Simulation summary

Calculations on GeSi5 [Imm2] with MACE-MPA-0 (machine-learned potential) yield a conventional cell volume of 250.6 Å³ and a number of formula units Z of 2.